Simulation summary

Calculations on K₄Cu₃MgF₁₂ (Cmmm) with HSE06 hybrid DFT yield a calculated band gap of 1.54 eV.
With r2SCAN with HSE06 band edges, we obtain for CdSe(0001) contacted by Y₃Au₂ (remark: this method failed its lab check) an electron barrier of -0.42 eV and a hole barrier of 1.83 eV.
Calculations on ZnFe₂Cl₈ (C2/m) with r2SCAN+U+rVV10 yield an electron mass (at 2° from c) of 5.5 m_e and an electron mass (at 2° from the normal to the bc plane) of 43 m_e.
With r2SCAN meta-GGA, we obtain for the (0001) face of Nb₃VSn₂C₂ (P3m1) (outermost layer Sn, subsurface Nb, C, Nb, Sn and V and, on the other side, outermost layer Nb, subsurface C and V) a mean surface energy of 1.74 J/m² and a mean tensile surface stress averaged over directions of 3.2 N/m.
Calculations on Cu₅SnO₄(BO₃)₂ (P2₁/c) with HSE06 hybrid DFT yield a calculated band gap with spin-orbit coupling of 3.39 eV.
With r2SCAN meta-GGA, we obtain for zirconium tungstate (ZrW₂O₈) (P2₁3) a mean phonon frequency (Zr) of 225 cm-1, a mean phonon frequency (W) of 204 cm-1 and a mean phonon frequency (O) of 442 cm-1.
Calculations on BaRhBiO₆ (P312) with AM05 yield a largest spin moment on one atom of 1.002 μB.
With HSE06 + spin-orbit coupling, we obtain for conduction electrons in norsethite barium magnesium carbonate (R3̄c) a highest power factor over relaxation time (300 K) of 6.6 ×10¹⁰ W/(m K² s), a highest power factor over relaxation time (600 K) of 19 ×10¹⁰ W/(m K² s) and a highest power factor over relaxation time (900 K) of 33 ×10¹⁰ W/(m K² s).
Calculations on a sheet of ZrTi3Se8 with HISS yield an electron affinity of 5.20 eV.
Calculations on TaCr₂CN₂ (P3m1) with DFT (PBEsol) yield a volume of 9.0 Å³ per atom.
With DFT (PBEsol), we obtain for GeSiO₄ (Cmmm) a lowest optical phonon at the zone centre (negative if imaginary) of 181.5 cm⁻¹, a mean lattice thermal conductivity at 300 K of 48.62 W/(m K) and a mean lattice thermal conductivity at 300 K with a single isotope of each element of 51.00 W/(m K).
Calculations on LiMn₂SbO₆ (R3) with r2SCAN+U yield a field gradient Vzz (Li) of 0.075 ×10²¹ V/m², a field gradient's asymmetry (Li) of 0.00, a quadrupole coupling size (Li) of 0.073 MHz, a highest NQR line (Li) of 0.036 MHz, a field gradient Vzz (Sb) of 3.27 ×10²¹ V/m² and a field gradient's asymmetry (Sb) of 0.00.
Calculations on RbScZnBr6 (P312) with DFT (PBEsol) yield a static dielectric constant of 8.6.
With r2SCAN+rVV10, we obtain for cubic Fe(110) covered by orthorhombic LaScO₃(100) (remark: an idealized interface; this method failed its lab check) an inverse interface capacitance with frozen ions of -1.1 m²/F and an added equivalent oxide thickness with frozen ions of -0.4 Å.
With r2SCAN+rVV10, we obtain for MgSn₃Te₄ (P4/mmm) a rms displacement at 298 K (Mg, c) of 0.122 Å, a rms displacement at 298 K (Mg, perpendicular to c) of 0.195 Å, a rms displacement at 298 K (Sn, c) of 0.131 Å, a rms displacement at 298 K (Sn, perpendicular to c) of 0.118 Å, a rms displacement at 298 K (Te, c) of 0.108 Å and a rms displacement at 298 K (Te, perpendicular to c) of 0.107 Å.
With SevenNet-0 (machine-learned potential), we obtain for Sr₂MgAl (P4mm) a lowest optical phonon at the zone centre (negative if imaginary) of 46.65 cm⁻¹.
With HSE06 hybrid DFT, we obtain for CsBi₃Se₅ (Pnma) (structure relaxed with r2SCAN+rVV10) a calculated band gap of 1.48 eV.
With r2SCAN shifted to the HSE06 gap, we obtain for TlZrS₂F (P2₁/m) a calculated onset above band gap of 0.43 eV, an onset of direct absorption at 10 per μm of 2.81 eV, a direct absorption at 589 nm of 0.21 per μm and an efficiency of an ideal solar cell 0.5 μm thick by direct absorption of 13.8 %.
Calculations on CeIrAl (Pnma) with r2SCAN meta-GGA yield an electrons per atom (filled shells, Ce 5d) of 2.5, a band centre from the Fermi level (filled shells, Ce 5d) of -2.79 eV, an electrons per atom (filled shells, Ce 4f) of 1.1, a band centre from the Fermi level (filled shells, Ce 4f) of -0.90 eV, an electrons per atom (filled shells, Ir 5d) of 8.0 and a band centre from the Fermi level (filled shells, Ir 5d) of -2.94 eV.
With HSE06 + spin-orbit coupling, we obtain for electrons in SrWN3 (P1) a highest power factor over relaxation time (300 K) of 12 ×10¹⁰ W/(m K² s), a highest power factor over relaxation time (600 K) of 26 ×10¹⁰ W/(m K² s) and a highest power factor over relaxation time (900 K) of 36 ×10¹⁰ W/(m K² s).
Calculations on Fm-3m Au(110) on Pnma PbBi2S4(001) with r2SCAN+rVV10 (remark: this method failed a lab check: work of separation) yield a work of separation of 1.07 J/m².
Calculations on holes in the valence band of Ca₂Mg₂As₂O (I4/mmm) with r2SCAN + spin-orbit coupling yield a Seebeck coefficient at 300 K (doping 1e+18 per cm³) of 506 μV/K, a Seebeck coefficient at 300 K (doping 1e+19 per cm³) of 313 μV/K, a Seebeck coefficient at 300 K (doping 1e+20 per cm³) of 151 μV/K and a Seebeck coefficient at 300 K (doping 1e+21 per cm³) of 65 μV/K.
With r2SCAN meta-GGA, we obtain for Ag2CuPO4 (P1) a calculated least direct gap slope with log volume of 1.45 eV and a hydrostatic bulk modulus of 74.2 GPa.
Calculations on C13H12N2O2 (P-1) with DFT-LDA (remark: doubtful) yield a mean electron effective mass of 7.73 electron masses.